Calculated properties

formula; symmetry; functional; total spin moment per formula unit [μB]
Ba2NiPtN2; P42/mnm; r2SCAN; 0.00